First-principles data

According to RPBE, lithium scandium oxide (LiScO2) (P4_12_12, no. 92) has a cell volume (16 atoms) of 221.6 Å³.